Formula  Space group  Case  Theory  Remark  Result
In3SbSe2  #71  P = 0.5 GPa  HSE06 hybrid DFT  -  lowest Γ-point phonon frequency excluding acoustic modes (imaginary reported as negative) 23.15 cm⁻¹
LaPd4Sb2  #136  -  r2SCAN meta-GGA  -  CIE L* 76; colour parameter a* 0.00; CIE b* 4; chroma (C*ab) 4
Cs3PuCl7  #8  -  r2SCAN+rVV10 shifted to the HSE06 gap  -  RI at 589 nm (vibration direction 20° from a) 1.74; index of refraction along b at a wavelength of 589 nm 1.74; principal refractive index at 589 nm (axis inclined 41° to c) 1.80
YInO3  P63cm  at 600 K  r2SCAN meta-GGA  -  frequency below which phonons contribute 50% of κL 59 cm⁻¹; frequency below which phonons contribute 90% of κL 135 cm⁻¹
D022 TaNi3  #139  -  a learned potential, quasi-harmonic to first order, on a structure that the potential relaxed and DFT didn't  -  linear thermal expansion coefficient αc at 300 K calculated with a machine learning interatomic potential 12.4 ×10⁻⁶ K⁻¹
K4P21I  Cmcm  -  r2SCAN+rVV10  -  electron effective mass mn* (density of states) 1.1 mₑ; effective DOS Nc (T = 300 K) 2.8e+19 cm⁻³; energy separation between the two lowest conduction bands 0.31 eV; hole effective mass 1.7 mₑ; mh* (DOS) 2.1 mₑ; effective valence band density of states (300 K) 7.5e+19 cm⁻³
hexagonal PtSn(10-10)/trigonal Si3N4(10-10)  -  -  r2SCAN+rVV10 with HSE06 band edges  this method failed a lab check: a barrier's change between two metals on one substrate  n-type SBH 4.13 eV; p-type SBH 2.02 eV
Ni3OF5  #1  -  r2SCAN+U  -  enthalpy of formation -2.00 eV per atom
Ti4C2SnPb  #10  -  MS0  -  enthalpy of formation -0.66 eV per atom
CuMg6MnO8  #123  -  r2SCAN+U  -  second-order elastic constant C11 277 GPa; second-order elastic constant C12 114 GPa; second-order elastic constant C13 127 GPa; second-order elastic constant C33 239 GPa; second-order elastic constant C44 125 GPa; second-order elastic constant C66 135 GPa
Sc2MgCo9  #166  -  r2SCAN meta-GGA  -  Sc 3d projected DOS at the Fermi level (states/eV per Sc atom) 0.45; Co 3d projected DOS at the Fermi level (states/eV per Co atom) 0.80
LaHICl  P63mc  -  r2SCAN+rVV10  -  rms displacement of La along c at 298 K 0.130 Å; root mean square atomic displacement (La, ⊥ c, 298 K) 0.083 Å; rms displacement of H along c at 298 K 0.193 Å; root mean square atomic displacement (H, ⊥ c, 298 K) 0.146 Å; rms displacement of I along c at 298 K 0.123 Å; root mean square atomic displacement (I, ⊥ c, 298 K) 0.115 Å
C5H4O3N2  #36  -  r2SCAN+rVV10  -  hole effective mass along [001] 4.9 mₑ; hole mass along the b-axis 22 mₑ
Ba3TiS5  I4/mcm  electrons  r2SCAN + spin-orbit coupling  -  Seebeck coefficient S at T = 600 K and doping concentration 1e+18 cm⁻³ -711 μV/K; Seebeck coefficient S at T = 600 K and doping concentration 1e+19 cm⁻³ -513 μV/K; Seebeck coefficient S at T = 600 K and doping concentration 1e+20 cm⁻³ -316 μV/K; Seebeck coefficient S at T = 600 K and doping concentration 1e+21 cm⁻³ -117 μV/K
cubic LaZn(110)/cubic Si(110) interface  -  -  r2SCAN+rVV10  -  shortest interatomic distance across the interface 2.58 Å; interface dipole (ID) -1.65 eV
ilmenite-type ZnMnO3  -  -  r2SCAN+U  -  largest atomic magnetic moment 2.65 μB; magnetic polarization J 0.72 T; energetic preference for ferromagnetism over the lowest-lying alternative ordering 5 meV per magnetic atom
ordered AgBSe0.5S1.5  #5  at T = 600 K  r2SCAN meta-GGA  -  Λ_median of heat-carrying phonons 1.3 nm; median heat-carrier speed 1.7 km/s; median lifetime of heat-carrying phonons 1.2 ps
LaIrAl  #62  -  r2SCAN meta-GGA  -  CIE L* 76; colour parameter a* 0.00; CIE b* 0.00; chroma (C*ab) 0.00
Cu3MoO6  #205  temperature: 300  r2SCAN+U  -  four-phonon contribution to the total scattering rate of heat-carrying phonons at 300 K (BTE, r2SCAN+U) 19.7 %; thermal-conductivity-weighted median phonon mean free path Λ50 at 300 K (Boltzmann transport, r2SCAN with Hubbard U) 49.7 nm
Cu6NbVTe8  #111  Si_V, growth conditions giving the lowest defect formation energy  r2SCAN+rVV10 with HSE06 band edges  further charges may be stable  E_form at the VBM (q = -1) 1.64 eV
CuP4S3I  #64  -  r2SCAN+rVV10  -  hole effective mass along the a axis 0.98 mₑ; hole mass along the b-axis 2.8 mₑ; hole effective mass along [001] 3.6 mₑ
InAl5(110) surface  #123  t_film = 6.3 Å  HSE06 hybrid DFT  doubtful  electronic density of states near the Fermi level (within about 0.2 eV) 0.332 states/eV per atom
β-Al1.25In0.25Ga0.5O3/β-Al1.25Ga0.75O3 interface, coherently strained to (010)-oriented β-Ga2O3  -  -  a dielectric-dependent hybrid + spin-orbit coupling  -  conduction band offset Ec(β-Al1.25Ga0.75O3) − Ec(β-Al1.25In0.25Ga0.5O3) 0.520 eV; computed energy gap of β-Al1.25In0.25Ga0.5O3 5.919 eV; computed energy gap of β-Al1.25Ga0.75O3 6.367 eV
ordered Zn0.5Mg0.5O  #59  -  DFT-LDA  -  average volume per atom 9.2 Å3/atom